First-principles data

YF3 (Pm-3m) | r2SCAN+rVV10 | calculated bandgap energy 7.84 eV
LuAg2 (I4/mmm) | HSE06 | calculated bandgap energy 0.00 eV
Sr3Sb2O (#63) | HSE06 | calculated bandgap energy 0.00 eV
Ca3Ag7Al2 (#166) | r2SCAN | calculated bandgap energy 0.00 eV